Crystal; Symmetry; System; Method; Remark; Result
BiAsO3; P21/c; -; r2SCAN+rVV10; -; "average Bi vibrational frequency ωav 99 cm^-1; average As vibrational frequency ωav 247 cm^-1; average O vibrational frequency ωav 408 cm^-1"
NbVO5; P4/nmm; -; r²SCAN; -; "E above hull 8 meV atom⁻¹; E_coh 6.33 eV per atom; theoretical density 3.96 g/cm³"
ErPdPb; P-62m; -; r²SCAN; -; "CIELAB lightness L* 77; CIE a* 6; colour coordinate b* 7; chroma in the CIE L*a*b* colour space 9"
AgZnGaTe3; Cm; Ga-site vacancy; HSE06; further charges may be stable; "trap level Et − Ev (-2/-3) 0.77 eV; trap depth Ec − Et (-2/-3) 0.21 eV"
Ga3P2As; Cc; neutral Cu interstitial, 36-atom cell; HSE06; -; "calculated maximum bandgap in the neighbourhood of the Fermi energy 1.633 eV; calculated E_LUMO − E_HOMO 0.000 eV"
Fe2CoAlC; P4/mmm; at 6 GPa; LDA; -; calculated bandgap 0.00 eV
CaCoGa2; Cmcm; -; r²SCAN; -; "n(Co 3d) per atom summed over filled states 8.0; DOS-weighted average of E − EF over occupied Co 3d states -1.48 eV; n(Ga 4s) per atom summed over filled states 1.2; DOS-weighted average of E − EF over occupied Ga 4s states -6.46 eV; n(Ga 4p) per atom summed over filled states 2.5; DOS-weighted average of E − EF over occupied Ga 4p states -2.89 eV"
AuPS2; Pm; T = 600 K; r2SCAN+rVV10; -; "third-order force as a percentage of the second-order force for classical thermal displacements 24; percentage of the inverse lifetime of heat-carrying phonons due to four-phonon collisions 23; wave-like tunneling share of κL in percent 2"